At the r2SCAN meta-GGA level, praseodymium ruthenium boride (PrRu2B2) (Fddd) (remark: metallic, and in good metals electrons carry most of the heat) shows a bulk over shear modulus of 3.04, a longitudinal sound speed of 5.69 km/s, a transverse sound speed of 2.72 km/s, a mean sound speed of 3.06 km/s, a Debye temperature of 370 K and a minimum lattice thermal conductivity of 1.0 W/(m K).
According to r2SCAN meta-GGA, intermetallic Mg5Pt2AgIn2 (P4/mbm) has a colour CIELAB (L*) of 91, a colour CIELAB (a*) of 0.00, a colour CIELAB (b*) of 4 and a colour CIELAB (C*) of 4.
At the r2SCAN meta-GGA level, MoPd2Si3 (Pmc21) shows a field gradient Vzz (Mo) of -2.37 ×10²¹ V/m², a field gradient's asymmetry (Mo) of 0.01, a quadrupole coupling size (Mo) of 1.26 MHz and a highest NQR line (Mo) of 0.377 MHz.
At the r2SCAN+rVV10 level, Ag2SnTe2S (Cmc21) (at 300 K) shows a frequency below which heat is carried in 100 nm grains (50%) of 22 cm-1 and a frequency below which heat is carried in 100 nm grains (90%) of 76 cm-1.
At the HSE06 hybrid DFT level, a substitutionally disordered alloy of La0.875Sc0.125VO4 (I4_1/amd) shows a theoretical band gap with spin-orbit coupling of 4.48 eV and a theoretical gap bowing of 0.65 eV.
According to r2SCAN, with independent particles, nickel iridium oxide (NiIrO4) (Cmmm) has a film's extinction coefficient k at 193 nm of 1.50 and a film's refractive index n at 193 nm of 1.97.
At the r2SCAN meta-GGA level, Rh3Sb (Pm-3m) shows a volume of 15 Å³/atom.
At the r2SCAN meta-GGA level, magnesium gallium tin nitride (MgGa2SnN4) (I-42m) shows a largest coupling of a longitudinal thickness vibration of 1.1 %, a largest longitudinal piezoelectric strain coefficient of 2.3 pC/N, a largest longitudinal piezoelectric stress coefficient of 0.58 C/m², a largest transverse coefficient e31,f of a clamped film of 0.54 C/m², a largest longitudinal piezoelectric voltage coefficient of 25.5 mV m/N and a largest harvesting figure e31,f²/ε of 3.3 GPa.
At the r2SCAN meta-GGA level, the (101) surface of V3N (C2221) shows a work function of 3.9 eV.
At the DFT (PBEsol) level, intermetallic ScIr2In (P4/mmm) shows a lowest optical phonon at the zone centre (negative if imaginary) of 110.1 cm⁻¹, a resistivity from phonons at 300 K (in the basal plane) of 11.33 μΩ cm, a resistivity from phonons at 300 K (along c) of 7.488 μΩ cm, an electron-phonon coupling constant λ of 0.096 and an electrons' mean free path at 300 K of 33.36 nm.
At the DFT-LDA level, GaInCdSe2Te2 (C2) shows a volume of 29 Å³/atom.
According to r2SCAN+rVV10, Y8Ge3AsTe3 (R-3m) has a permittivity at 633 nm (ε1) of 6.8 and a permittivity at 633 nm (ε2) of 12.